Formula; Symmetry; Theory; Result
TmPt2Sn; P63/mmc; r2SCAN; states at Fermi level with spin-orbit coupling 0.41 per eV per atom
cubic SrMnO3 (100)/cubic MnS (100) heterointerface; -; r²SCAN+rVV10 with HSE06 band edges; "valence offset (film less substrate) -1.38 eV; conduction offset (film less substrate) -2.25 eV"
Cs4TcSiS6; P1; r²SCAN+rVV10; "energy above hull 61 meV/atom; cohesive energy 3.94 eV/atom; density 3.57 g/cm³"
FeO10Si4Sr; No. 130; r²SCAN+U; mean electron effective mass 0.55 electron masses